Compound  Symmetry  Theory  Result
CaCo2O4  Cmcm, no. 63  MACE-MPA-0 (machine-learned potential)  cell volume V (28 atoms) 296.4 Å³
Cu3AsSe2S2  Cmm2  r²SCAN  cell volume V (16 atoms) 316.3 Å³
fluorite-type CoSi2  Fm-3m  CHGNet 0.3.0 (machine-learned potential)  cell volume V (12 atoms) 154.3 Å³
BaRuSb  P4/nmm, no. 129  AM05  cell volume V (6 atoms) 163.4 Å³
Ta4InSnC2  P-6m2, no. 187  GGA-PBEsol  cell volume V (8 atoms) 122.7 Å³
PrRhGe3  I4mm, no. 107  r²SCAN  cell volume V 196.1 Å³; number of formula units Z 2
Cd3Se2Te  Imm2, no. 44  GGA-PBE  cell volume V 378.6 Å³; number of atoms in the cell 12
Cu5MnFe4In10O25  Amm2, no. 38  r²SCAN+U  cell volume V (Z = 2) 1141 Å³